{"compound": "Co3 Ga2 Ge1", "space_group": "#65", "system": "+1.2% [100]/[001] shear strain", "method": "hybrid DFT (HSE06)", "magnetic moment [μB/atom]": 0.42}